[DFT-HSE06] bixbyite In2O3 (Ia-3), C on O's site next to Ga on In's site (remark: shallow levels aren't counted): lowest stable q = 2 e
[DFT-HSE06] α-quartz silica, (B_Si + F_i) complex (remark: B_Si–F_i(-2) is lower with its parts further apart; B_Si–F_i can rearrange into a lower defect; shallow levels aren't counted): lowest stable q = -2 e
[DFT-HSE06] molybdenite (molybdenum disulfide) (P63/mmc, no. 194), (N_S + Se_S) complex (remark: N_S–Se_S(-1) has its parts in two layers; shallow levels aren't counted): lowest stable q = -1 e